Simulation summary

## Li2In2GeSe6 (space group Cc)
DFT (PBEsol) results
E$_{form}$: -0.7 eV/atom

## tetragonal KSr$_{2}$Nb$_{3}$Ru$_{8}$Sn$_{5}$ (space group P4/mmm)
r2SCAN+rVV10 results
E$_{form}$: -0.4 eV/atom

## MgZr3O (space group Pm-3m)
r2SCAN meta-GGA results
E$_{form}$: -1.1 eV/atom

## orthorhombic RbFeScS$_{3}$ (space group Cmcm)
r2SCAN meta-GGA results
E$_{form}$: -1.5 eV/atom

## SrPaF6 (space group Fm-3m)
r2SCAN meta-GGA results
E$_{form}$: -4.1 eV/atom

## monoclinic Np(SO$_{4}$)$_{2}$ (space group C2/m)
r2SCAN meta-GGA results
E$_{form}$: -2.0 eV/atom

## monoclinic Co$_{3}$NiPd$_{2}$ (space group Pm)
r2SCAN meta-GGA results
E$_{form}$: 0.0 eV/atom

## triclinic C$_{7}$H$_{6}$N$_{4}$O (space group P$\bar{1}$)
vdW-DF-C09 results
remark: doubtful: it includes the strain energy of another functional's geometry
E$_{form}$: 0.1 eV/atom

## Ir2SnGe (space group Pmma), 1 + 1 superlattice
PET-MAD-S 1.6 (machine-learned potential) results
E$_{form}$: -0.2 eV/atom

## monoclinic Sr$_{3}$BiGaO$_{6}$ (space group P2$_{1}$/c)
r2SCAN meta-GGA results
E$_{form}$: -2.5 eV/atom

## monoclinic K$_{4}$Ba$_{2}$GeP$_{4}$ (space group Cc)
r2SCAN+rVV10 results
E$_{form}$: -0.8 eV/atom

## cubic KRuO$_{3}$ (space group Pm$\bar{3}$m)
HSE06 hybrid DFT results
E$_{form}$: -1.0 eV/atom